DFT results

Calculations on AlTiLaGe2 in I-4m2, tetragonal with PET-OMat-S (machine-learned potential) yield a unit cell volume (Z = 2) of 204.3 Å³ and a volume per atom of 20.43 Å³. With MACE-MPA-0 (machine-learned potential), we obtain for Ni2ZnPb4 in C2/m a unit cell volume of 321.0 Å³ and a number of formula units Z of 2.